First-principles data

crystal  symmetry  case  theory  remark  calculated E_gap [eV]
HfCdGa2  P4/mmm  -  HSE06  -  0.00
LuNiPb  P-62m  -  r²SCAN  -  0.00
Mg2OS  Pmmn  -  HSE06  -  4.37
Cs3Ag2SrBr9  P-3m1  -  r2SCAN+rVV10  -  0.00
PbHf(AsO4)2  C2/m  -  HSE06  -  5.32
Y3Ga3Si2  Cmcm  -  r²SCAN  -  0.00
CeIrH3  Cmcm  -  HSE06  -  0.00
BiIrSe  P213  start: r²SCAN  GW (G0W0@r2SCAN)  -  1.13
YScSe3  Pnma  -  PBEsol  -  1.15
InGaPSb  Pmm2  -  HSE12  -  0.57
CsLiFe2Cl8  C2/m  -  r2SCAN+U+rVV10  -  2.64
GaNbO4  I-4  +2% axial strain along [110] at fixed cross-section  HSE06  -  6.51
Mg4Ni5Sb4  R3m  -  r²SCAN  -  0.00
H8N2ClF  F-43m  under an applied pressure of 2.5 GPa  BEEF-vdW  -  5.68
InGa4P3Sb2  Imm2  +1.6% axial strain along [001] at fixed cross-section  PBEsol0  doubtful: the k-points may have missed a band edge, or a crossing of bands  1.23
Zr6CO5  P4/mmm  -  r²SCAN  -  0.00